Calculated properties

tetragonal intermetallic MgNbPt2 in P4/mmm was studied in GGA-PBEsol, where its unit cell volume (4 atoms) equals 62.45 Å³.

monoclinic Al4PAsSb2 in Cm was studied in GGA-PBEsol, where its unit cell volume equals 405.1 Å³ and its number of formula units Z equals 2.